DFT results

| Formula | Space group | Method | Permittivity at 633 nm (ε1) | Permittivity at 633 nm (ε2) |
|---|---|---|---|---|
| CaGaIrZn | Cmc2$_{1}$, orthorhombic | r2SCAN | -11 | 22 |
| CaPdZn | P$\bar{6}$2m, hexagonal | r2SCAN | -14 | 10 |
| Ru$_{4}$ScTa$_{3}$ | Pmmm, orthorhombic | r2SCAN | 15 | 20 |
| Mg$_{4}$Pt$_{5}$Y | P4/mmm, tetragonal | r2SCAN | -13 | 14 |
| Ag$_{2}$AlGaY$_{4}$ | R$\bar{3}$m, rhombohedral | r2SCAN | -1.2 | 16 |
| Ca$_{2}$Ga | P$\bar{6}$2m, hexagonal | r2SCAN | -13 | 11 |
| PtSe$_{4}$ | P2$_{1}$/c, monoclinic | r2SCAN+rVV10 | 17 | 15 |
| BaGa$_{2}$In$_{6}$ | P4/mmm, tetragonal | r2SCAN | -24 | 29 |
| Pd$_{4}$ScY$_{3}$ | Pmmm, orthorhombic | r2SCAN | -6.3 | 7.9 |
| InRuSn | P4/nmm, tetragonal | r2SCAN | 8.3 | 15 |
| Pd5Bi | C2/m | r2SCAN | -8.7 | 21 |
| Ga$_{2}$Pd$_{2}$Sm | I4/mmm, tetragonal | r2SCAN | -7.9 | 7.3 |
| Ca3Cu2Sn2P4 | P-3m1 | r2SCAN+rVV10 | 20 | 4.5 |
| Au$_{2}$Cu$_{3}$Zn$_{3}$ | Pmmm, orthorhombic | r2SCAN | -12 | 4.3 |
| BiCa$_{2}$InSb | P2$_{1}$/m, monoclinic | r2SCAN+rVV10 | 4.6 | 8.9 |
| Cu$_{5}$Ni$_{2}$Rh | Pbam, orthorhombic | r2SCAN | -10 | 20 |